r2SCAN+rVV10 run on Cr2PSe6 (P-31m) finished: volume per atom = 20.9 Å³/atom
HSE06+D3(BJ) run on Pt3Se5Te (R3), 2D sheet, 1-layer-thick film (remark: doubtful: it includes the strain energy of another functional's geometry) finished: formation energy = -0.25 eV atom⁻¹
r2SCAN+rVV10 run on Ag2HgGeSe2Te2 (C2), Ni substituting for Ag, 1 in 8 (remark: doubtful: the moment doesn't fit the electron count, so bands are partly filled on this k-mesh) finished: total spin magnetic moment of the cell = 1.31 Bohr magnetons, maximum spin magnetic moment on a single atom = 0.993 Bohr magnetons
r2SCAN+rVV10 run on MnTe4Tl2U (P2/m) finished: dNN(Mn–Te) = 2.95 Å, dNN(U–Te) = 3.04 Å, dNN(Tl–Te) = 3.37 Å
r2SCAN+rVV10 run on Ba2S8U3 (C2/m) finished: density of states at the Fermi energy = 0.31 per eV per atom
r2SCAN run on Ni4PbSc (Cmmm) finished: crystal density = 9.126 g/cm^3, avg. NN distance rNN = 2.487 Å, a-axis length = 4.873 Å, unit-cell parameter b = 8.867 Å, lattice constant c = 4.101 Å, average nearest-neighbor distance at the 8-coordinate Pb site = 2.615 Å
r2SCAN run on Pd2CuSn (P4/mmm) finished: DOS at EF with SOC = 0.36 per eV per atom
r2SCAN run on PdPt4Sr (P-6m2) finished: shear modulus G = 73.5 GPa, elastic modulus = 192 GPa, transverse contraction ratio = 0.31, crystal density = 14.5 g/cm^3, bulk modulus B = 166 GPa, universal elastic anisotropy (AU) = 0.11
r2SCAN run on Au3BaSi2 (C2/m) finished: formation energy = -0.49 eV atom⁻¹
r2SCAN run on O48PSi22Tc (C2) finished: bulk modulus B = 40 GPa
r2SCAN+rVV10 run on IK3Se (Pnma), (0 1 0) face finished: surface formation energy = 0.23 J/m²
r2SCAN run on Co4FeGa (C2/m) finished: volume per atom = 11.5 Å³/atom